First-principles data

Calculations on Ca$_2$Pd$_4$GaGe$_3$ (P$\bar{4}$m2, tetragonal) with DFT-r2SCAN yield a real relative permittivity (n² − k²) at 633 nm of -14 and an imaginary part of the dielectric function at 633 nm of 12.
Calculations on Ti$_3$PN (Cmcm, orthorhombic) with DFT-r2SCAN yield a real relative permittivity (n² − k²) at 633 nm of -2.2 and an imaginary part of the dielectric function at 633 nm of 23.
With DFT-r2SCAN, we obtain for Ti$_3$ZnC (Cmcm, orthorhombic) a real relative permittivity (n² − k²) at 633 nm of 0.01 and an imaginary part of the dielectric function at 633 nm of 15.
With r2SCAN+rVV10, we obtain for AuSn$_2$Se (R$\bar{3}$m, rhombohedral) a real relative permittivity (n² − k²) at 633 nm of -15 and an imaginary part of the dielectric function at 633 nm of 27.
Calculations on SrAu$_4$Al (Cmcm, orthorhombic) with DFT-r2SCAN yield a real relative permittivity (n² − k²) at 633 nm of -18 and an imaginary part of the dielectric function at 633 nm of 15.
With DFT-r2SCAN, we obtain for SrRu$_2$Al$_{10}$ (Cmcm, orthorhombic) a real relative permittivity (n² − k²) at 633 nm of 14 and an imaginary part of the dielectric function at 633 nm of 30.
Calculations on Y$_4$Ni$_3$Ge (Pmm2, orthorhombic) with DFT-r2SCAN yield a real relative permittivity (n² − k²) at 633 nm of -4.4 and an imaginary part of the dielectric function at 633 nm of 18.
With DFT-r2SCAN, we obtain for Ta$_4$WC$_5$ (R$\bar{3}$m, rhombohedral) a real relative permittivity (n² − k²) at 633 nm of -12 and an imaginary part of the dielectric function at 633 nm of 11.
Calculations on Nb$_6$RhIr (Pm$\bar{3}$, cubic) with DFT-r2SCAN yield a real relative permittivity (n² − k²) at 633 nm of -5.2 and an imaginary part of the dielectric function at 633 nm of 37.
With DFT-r2SCAN, we obtain for LaCoRhAs2 (P4/nmm) a real relative permittivity (n² − k²) at 633 nm of 0.08 and an imaginary part of the dielectric function at 633 nm of 16.
Calculations on Ca6Mg23 (Fm-3m) with DFT-r2SCAN yield a real relative permittivity (n² − k²) at 633 nm of -19 and an imaginary part of the dielectric function at 633 nm of 12.
Calculations on Zr$_6$PtSn (Pm$\bar{3}$, cubic) with DFT-r2SCAN yield a real relative permittivity (n² − k²) at 633 nm of -21 and an imaginary part of the dielectric function at 633 nm of 28.
With DFT-r2SCAN, we obtain for Sr2Mg3In4Al (P-4m2) a real relative permittivity (n² − k²) at 633 nm of 3.3 and an imaginary part of the dielectric function at 633 nm of 21.
With DFT-r2SCAN, we obtain for ZrNi2Pt (Cmcm) a real relative permittivity (n² − k²) at 633 nm of 7.9 and an imaginary part of the dielectric function at 633 nm of 33.
Calculations on NaTlN (C2/m, monoclinic) with DFT-r2SCAN yield a real relative permittivity (n² − k²) at 633 nm of -8.2 and an imaginary part of the dielectric function at 633 nm of 11.
With DFT-r2SCAN, we obtain for Ba$_4$MgZn$_3$ (P4/mmm, tetragonal) a real relative permittivity (n² − k²) at 633 nm of -1.4 and an imaginary part of the dielectric function at 633 nm of 14.